Simulation summary

When alpha-cadmium indium selenide is calculated with DFT-r2SCAN, the powder d_eff is 32.4 pm/V, the d_max for E(2ω) ∥ E(ω) is 44.2 pm/V and the Miller coefficient is 0.176 pm/V.
When orthorhombic K4BaSi3O9 (Ama2) is calculated with DFT-r2SCAN, the powder d_eff is 0.26 pm/V, the d_max for E(2ω) ∥ E(ω) is 0.61 pm/V and the Miller coefficient is 0.068 pm/V.
When tetragonal Ag2CdSiS4 (I-42m) is calculated with DFT-r2SCAN, the powder d_eff is 5.88 pm/V, the d_max for E(2ω) ∥ E(ω) is 8.03 pm/V and the Miller coefficient is 0.051 pm/V.
We ran DFT-r2SCAN on ferroelectric tin thiohypodiphosphate and found that its powder d_eff is 13.2 pm/V, its d_max for E(2ω) ∥ E(ω) is 21.7 pm/V and its Miller coefficient is 0.079 pm/V.
We ran DFT-r2SCAN on Hf2Sb2S7 (Imm2) and found that its powder d_eff is 21.3 pm/V, its d_max for E(2ω) ∥ E(ω) is 29.3 pm/V and its Miller coefficient is 0.054 pm/V.
We ran DFT-r2SCAN on rhombohedral cesium lead fluoride and found that its powder d_eff is 0.92 pm/V, its d_max for E(2ω) ∥ E(ω) is 1.68 pm/V and its Miller coefficient is 0.163 pm/V.
We ran DFT-r2SCAN on orthorhombic HgZn2S3 (Fdd2) and found that its powder d_eff is 22.0 pm/V, its d_max for E(2ω) ∥ E(ω) is 30.3 pm/V and its Miller coefficient is 0.140 pm/V.
We ran DFT-r2SCAN on trigonal SrSbAsO6 (P312) and found that its powder d_eff is 0.89 pm/V, its d_max for E(2ω) ∥ E(ω) is 1.29 pm/V and its Miller coefficient is 0.076 pm/V.
When tetragonal K2HgSnSe4 (I-42m) is calculated with DFT-r2SCAN, the powder d_eff is 14.4 pm/V, the d_max for E(2ω) ∥ E(ω) is 19.7 pm/V and the Miller coefficient is 0.119 pm/V.
We ran DFT-r2SCAN on Sr2Ca2SbAsO (I4mm) and found that its powder d_eff is 3.07 pm/V, its d_max for E(2ω) ∥ E(ω) is 3.44 pm/V and its Miller coefficient is 0.014 pm/V.
We ran DFT-r2SCAN on BaAgGaF6 (P312) and found that its powder d_eff is 0.08 pm/V, its d_max for E(2ω) ∥ E(ω) is 0.11 pm/V and its Miller coefficient is 0.041 pm/V.
We ran DFT-r2SCAN on rhombohedral Ca2YBiO6 (R3) and found that its powder d_eff is 6.24 pm/V, its d_max for E(2ω) ∥ E(ω) is 9.09 pm/V and its Miller coefficient is 0.201 pm/V.
When orthorhombic strontium tungstate (Cmc21) is calculated with DFT-r2SCAN, the powder d_eff is 6.36 pm/V, the d_max for E(2ω) ∥ E(ω) is 9.60 pm/V and the Miller coefficient is 0.141 pm/V.
When triclinic BaAu2SiSeS3 (P1) is calculated with DFT-r2SCAN, the powder d_eff is 7.54 pm/V, the d_max for E(2ω) ∥ E(ω) is 12.2 pm/V and the Miller coefficient is 0.055 pm/V.
When monoclinic Cu2SiS3 (Cc) is calculated with DFT-r2SCAN, the powder d_eff is 22.6 pm/V, the d_max for E(2ω) ∥ E(ω) is 35.6 pm/V and the Miller coefficient is 0.069 pm/V.
When triclinic Ti3TeO8 (P1) is calculated with DFT-r2SCAN, the powder d_eff is 4.02 pm/V, the d_max for E(2ω) ∥ E(ω) is 6.57 pm/V and the Miller coefficient is 0.251 pm/V.
When KIO3 (R3c) is calculated with DFT-r2SCAN, the powder d_eff is 9.36 pm/V, the d_max for E(2ω) ∥ E(ω) is 12.6 pm/V and the Miller coefficient is 0.778 pm/V.
We ran DFT-r2SCAN on Sr4Sn4O11 (P1) and found that its powder d_eff is 45.9 pm/V, its d_max for E(2ω) ∥ E(ω) is 89.8 pm/V and its Miller coefficient is 0.686 pm/V.
We ran DFT-r2SCAN on monoclinic ZnBeSe2 (Cm) and found that its powder d_eff is 8.86 pm/V, its d_max for E(2ω) ∥ E(ω) is 13.5 pm/V and its Miller coefficient is 0.071 pm/V.
When tetragonal Li2SrSnS4 (I-42m) is calculated with DFT-r2SCAN, the powder d_eff is 6.75 pm/V, the d_max for E(2ω) ∥ E(ω) is 9.22 pm/V and the Miller coefficient is 0.139 pm/V.
We ran DFT-r2SCAN on rhombohedral ScWN3 (R3c) and found that its powder d_eff is 46.8 pm/V, its d_max for E(2ω) ∥ E(ω) is 95.7 pm/V and its Miller coefficient is 0.043 pm/V.
We ran DFT-r2SCAN on orthorhombic Cu3TaSe2S2 (Cmm2) and found that its powder d_eff is 7.21 pm/V, its d_max for E(2ω) ∥ E(ω) is 9.67 pm/V and its Miller coefficient is 0.051 pm/V.
When Sr3B6O11F2 (P21) is calculated with DFT-r2SCAN, the powder d_eff is 0.76 pm/V, the d_max for E(2ω) ∥ E(ω) is 1.11 pm/V and the Miller coefficient is 0.172 pm/V.
When rhombohedral Zn2SeS (R3m) is calculated with DFT-r2SCAN, the powder d_eff is 12.8 pm/V, the d_max for E(2ω) ∥ E(ω) is 18.3 pm/V and the Miller coefficient is 0.108 pm/V.
We ran DFT-r2SCAN on Ag3TaTe2Se2 (Cmm2) and found that its powder d_eff is 6.60 pm/V, its d_max for E(2ω) ∥ E(ω) is 9.96 pm/V and its Miller coefficient is 0.053 pm/V.
We ran DFT-r2SCAN on orthorhombic Li3GaSiO5 (Pna21) and found that its powder d_eff is 0.28 pm/V, its d_max for E(2ω) ∥ E(ω) is 0.60 pm/V and its Miller coefficient is 0.051 pm/V.
When trigonal SrPdTeO6 (P312) is calculated with DFT-r2SCAN, the powder d_eff is 7.74 pm/V, the d_max for E(2ω) ∥ E(ω) is 11.2 pm/V and the Miller coefficient is 0.187 pm/V.
When monoclinic SrCa2(TeO3)3 (P21) is calculated with DFT-r2SCAN, the powder d_eff is 1.16 pm/V, the d_max for E(2ω) ∥ E(ω) is 1.96 pm/V and the Miller coefficient is 0.106 pm/V.